Computed values

We ran AM05 on SrCaRh2Zn (space group Imm2) and found that its volume of the conventional unit cell is 207.8 Å³ and its number of formula units Z is 2.

We ran PET-OMAD-S (machine-learned potential) on rock-salt CsF (space group Fm-3m) and found that its unit cell volume is 210.2 Å³ and its number of formula units Z is 4.

When AlGa₂YN₄ (space group No. 111) is calculated with SevenNet-l3i5 (machine-learned potential), the cell volume V is 105.4 Å³ and the number of atoms in the cell is 8.

When Np₂TlBr₈ (space group No. 2) is calculated with r2SCAN+rVV10, the cell volume V (Z = 1) is 328.4 Å³ and the volume per atom is 29.85 Å³.

We ran DFT (r2SCAN) on Ga₄Au₂La₃ (space group No. 12) and found that its volume of the unit cell is 423.4 Å³ and its number of formula units Z is 2.

We ran DFT-PBE on InAl (space group No. 227) and found that its volume of the conventional unit cell is 714.8 Å³ and its number of formula units Z is 16.

When SrMg3Ag2 (space group P6/mmm) is calculated with PET-OMat-S (machine-learned potential), the cell volume is 148.0 Å³, the number of atoms in the cell is 6 and the volume per atom is 24.67 Å³.

We ran DFT (r2SCAN) on Ta₃Dy₂Ge₄ (space group No. 14) and found that its unit cell volume (Z = 2) is 333.4 Å³ and its volume per atom is 18.52 Å³.